Computed values

crystal & space group & case & functional & remark & surface energy per unit area [J/m^2] \\
\hline
NdMn₄Al₈ & I4/mmm & (1 1 0) face & r²SCAN & - & 1.6 \\
CePdGa3 & Cmcm & (101) surface, ending in Ga over CePdGa & r²SCAN & - & 1.2 \\
Ge₂STe & P2₁/m & (1 0 0) face, t_film = 11.5 Å & LAK & doubtful: it includes the strain energy of another functional's geometry & 0.0 \\
Ga3AlAs4 & I-42m & (211) surface & r²SCAN & - & 0.9 \\
TiCo₂Be & P4/mmm & (1 1 0) face & r²SCAN & - & 2.4 \\
LaCoPdP₂ & P4/nmm & (1 1 0) face, t_film = 6.2 Å & HSE12 & doubtful: it includes the strain energy of another functional's geometry & 1.4 \\
BaGe3 & P63/mmc & (10-10) surface, ending in Ba over Ge & r²SCAN & - & 0.5 \\
ErBiCl6 & Amm2 & (102) surface & r²SCAN+rVV10 & - & 0.2 \\
BaPdIn & P2₁3 & (0 0 1) face, t_film = 10.7 Å & r²SCAN & - & 0.7 \\
SrOs₃RhB₄ & P-1 & (1 0 0) face & r²SCAN & - & 2.0 \\
KLi2(OH)3 & P21/m & (10-1) surface & r²SCAN+rVV10 & - & 0.4 \\
Hf₃Zn₂ & I4/mmm & (1 0 5) face & r²SCAN & - & 1.9 \\
Sr₂Bi₂ZnTi₃O₁₂ & Cm & (2 2 -1) face & r²SCAN & - & 0.9 \\
CoPt₂Cu & R3m & (11-20) face, t_film = 8.0 Å & r²SCAN+rVV10 & doubtful: it includes the strain energy of another functional's geometry & 2.4 \\
CuPt-ordered Ga₂AsP & - & (11-26) face & r²SCAN & - & 1.0 \\
Na₂Mn(SO₄)₂ & C2/c & (1 1 -1) face, Na termination above O, O and SO₂ & r²SCAN+U & - & 0.4 \\